Simulation summary

When YbBe13 (Fm-3c) is calculated with DFT (r2SCAN), the Yb-5d N(E_F) per eV per Yb atom is 0.37 and the Yb-4f N(E_F) per eV per Yb atom is 0.90.
When Ag1 Hf2 Mg1 (P4mm) is calculated with DFT (r2SCAN), the Hf-5d N(E_F) per eV per Hf atom is 0.37 and the Ag-4d N(E_F) per eV per Ag atom is 0.027.
When Si2 Y3 Zn3 (Cmcm) is calculated with DFT (r2SCAN), the Y-4d N(E_F) per eV per Y atom is 0.89, the Zn-3d N(E_F) per eV per Zn atom is 0.014 and the Si-3p N(E_F) per eV per Si atom is 0.12.